First-principles data

amorphous Fe–Si–B–P (73 at.% Fe, 5 at.% Si, 8 at.% B and 14 at.% P) / r²SCAN (remark: a learned potential made the glass) / density (d): 6.933 g cm⁻³ / average number of nearest neighbors per atom: 11.95 / average nearest-neighbor bond length: 2.517 Å / formation energy: -0.091 eV per atom
LiY2O3 [Immm] / r²SCAN / theoretical density: 5.43 g cm⁻³ / cohesive energy Ec: 6.18 eV per atom / electronic DOS g(EF): 0.183 per eV per atom